Simulation summary

| Compound | Space group | Functional | Total magnetic moment per formula unit [μB] |
|---|---|---|---|
| RhCo₂Cu₂B₂ | #55 | DFT (PBE) | 0.00 |
| Cr₃FeB₂ | #22 | r2SCAN meta-GGA | 2.27 |